Simulation summary

Q: What does r²SCAN give for BaAu3Al (Immm)?
A: The energy above hull is 61 meV/atom, the cohesive energy is 3.83 eV/atom, the states at Fermi level is 0.37 per eV per atom, the unenhanced Sommerfeld coefficient is 4.40 mJ/(mol K²), the density is 10.2 g/cm³ and the formation energy with spin-orbit coupling is -0.647 eV/atom.

Q: What does GGA-PBEsol give for Cd3MgTe4 (P-4m2)?
A: The lowest optical phonon at the zone centre (negative if imaginary) is 33.98 cm⁻¹, the mean linear thermal expansion coefficient at 300 K is 4.976 10⁻⁶/K, the mean Grüneisen parameter at 300 K is 0.507, the heat capacity at constant pressure at 300 K is 193.52 J/(mol K) and the entropy at 298.15 K is 362.48 J/(mol K).

Task: estimate the r2SCAN+rVV10 result for KPaTe2 (R-3m).
Answer: energy above hull 17 meV/atom, cohesive energy 4.34 eV/atom, states at Fermi level 0.39 per eV per atom, unenhanced Sommerfeld coefficient 3.72 mJ/(mol K²), density 6.19 g/cm³ and formation energy with spin-orbit coupling -1.135 eV/atom

Q: What does r²SCAN give for Ba2SrSeO6 (Fm-3m)?
A: The vibrational entropy (50 K) is 24 J/(mol K), the vibrational entropy (100 K) is 77 J/(mol K), the vibrational entropy (200 K) is 169 J/(mol K), the vibrational entropy (298 K) is 242 J/(mol K), the vibrational entropy (600 K) is 396 J/(mol K) and the vibrational entropy (1000 K) is 518 J/(mol K).